First-principles data

formula & symmetry & functional & RPA correction to ΔE relative to the starting polymorph [meV atom⁻¹] & E_RPA − E_RPA(start) [meV atom⁻¹] & decrease in energy relative to the starting polymorph on applying the RPA [meV atom⁻¹] \\
\hline
SiO2 & P6222 & the RPA on two polymorphs & 0.0 & 0.0 & 0.0 \\